Calculated properties

We ran r2SCAN+U on NiAuO2 (P63/mmc) and found that its nickel electric field gradient (V$_{zz}$) is 0.44 ×10²¹ V/m², its η$_Q$(Ni) is 0.00, its Ni quadrupolar coupling constant C$_Q$ (absolute value) is 1.74 MHz, its highest pure quadrupole resonance frequency of nickel is 0.869 MHz, its oxygen electric field gradient (V$_{zz}$) is 6.18 ×10²¹ V/m² and its η$_Q$(O) is 0.00.